First-principles data

At the optPBE-vdW level, Sc2SbSe (space group C2/m) shows a cell volume (Z = 2) of 186.0 Å³.